Calculated properties

r²SCAN+rVV10 and PBEsol+U predicts that MnTe$_{4}$Y$_{2}$ (space group Fd-3m, cubic) has a position of the strongest infrared absorption band of 135 cm⁻¹, an intensity of the strongest IR band of 1022 km/mol, a ΣI_IR of 1839 km/mol and a highest longitudinal-optic (LO) polar mode frequency of 205 cm⁻¹.

r²SCAN+U and HSE06 gives SrNiP2O7 (space group P21/c) a position of the strongest infrared absorption band of 1101 cm⁻¹, an intensity of the strongest IR band of 1128 km/mol, a ΣI_IR of 7185 km/mol and a highest longitudinal-optic (LO) polar mode frequency of 1206 cm⁻¹.

r²SCAN+rVV10 and r²SCAN predicts that C$_{4}$H$_{4}$Li$_{2}$O$_{6}$ (space group Cc, monoclinic) has a position of the strongest infrared absorption band of 3101 cm⁻¹, an intensity of the strongest IR band of 2626 km/mol, a ΣI_IR of 11294 km/mol and a highest longitudinal-optic (LO) polar mode frequency of 3181 cm⁻¹.

r²SCAN and HSE06 predicts that CaCuGe$_{2}$O$_{6}$ (space group C2/c, monoclinic) has a position of the strongest infrared absorption band of 750 cm⁻¹, an intensity of the strongest IR band of 1118 km/mol, a ΣI_IR of 5948 km/mol and a highest longitudinal-optic (LO) polar mode frequency of 873 cm⁻¹.